Simulation summary

Formula	Functional	Remark	Result
rock-salt KF(100) on a cubic SrO(100) substrate	r2SCAN+rVV10	-	work of interfacial separation 0.884 J/m2; minimum interfacial distance 2.60 Å; interface dipole -1.10 eV
rock-salt LiF(100) on a tetragonal BaTe3(001) substrate	r2SCAN+rVV10	-	work of interfacial separation 0.145 J/m2; minimum interfacial distance 3.10 Å; interface dipole -0.325 eV
orthorhombic SrH2(100) on a monoclinic As2Te3(001) substrate	r2SCAN+rVV10	-	work of interfacial separation 0.71 J/m2; minimum interfacial distance 1.61 Å; interface dipole -0.91 eV
R-3m PdCoO2(0001) on P6/mmm SrAg5(0001)	r2SCAN+rVV10	-	work of interfacial separation 3.63 J/m2; minimum interfacial distance 2.14 Å; work function of PdCoO2 minus that of SrAg5 4.19 eV
hexagonal Ni3N(0001) on a cubic CsPbCl3(100) substrate	r2SCAN+rVV10	this method failed a lab check: work of separation	work of interfacial separation 1.11 J/m2
monoclinic Pt6Si5(001) on a rhombohedral B6As(0001) substrate, coincidence cell 2	r2SCAN+rVV10	this method failed a lab check: work of separation	work of interfacial separation 3.39 J/m2
F-43m ZnTe(110) on I-42m Cu2ZnGeS4(110)	r2SCAN+rVV10	-	work of interfacial separation 0.65 J/m2; minimum interfacial distance 2.35 Å; interface dipole -0.09 eV
α-Ga(111) on a cubic GeTe(110) substrate	r2SCAN+rVV10	this method failed a lab check: work of separation	work of interfacial separation 0.963 J/m2